Calculated properties

HSE predicts that Ar hopping between interstitial positions in zinc selenide (ZnSe) (zinc-blende, net charge 0) (remark: this method missed its lab check) has an E_mig for diffusion in three dimensions of 0.54 eV.

RPA+ on HSE06's orbitals gives Cl hopping between interstitial positions in aluminum oxide (Al2O3) (θ-phase, singly negative) (remark: this method missed its lab check) an E_mig for diffusion along [0 1 0] of 0.39 eV.

r²SCAN gives Ru migration by the interstitial mechanism in SiC [P63mc] (4H, charge 0) a migration energy for two-dimensional diffusion in the (0 0 1) plane of 1.57 eV and an upper bound to the energy barrier for migration in three dimensions of 2.65 eV.

HSE predicts that Ta hopping between interstitial positions in hafnium oxide (HfO2) (monoclinic, doubly positive, unpaired electrons: 1) (remark: this method missed its lab check) has an E_mig for diffusion along [1 0 1] of 2.71 eV.